First-principles data

Compound & Space group & Functional & Result \\
\hline
K2MgH3F & Immm & DFT (r2SCAN) & unit-cell volume 217.2 Å³; number of formula units Z 2 \\
GaAl4P5 & R3m & DFT (PBEsol) & unit-cell volume (hexagonal axes, 30 atoms) 612.0 Å³ \\